triclinic C18H18CoN4O6 (P-1) / r2SCAN+rVV10 / energy above hull 161 meV/atom / cohesive energy 5.06 eV/atom / density 1.69 g/cm³
rhombohedral BiCd2InO6 (R3) / r²SCAN / energy above hull 0.0 meV/atom / cohesive energy 3.71 eV/atom / density 7.86 g/cm³ / formation energy with spin-orbit coupling -1.279 eV/atom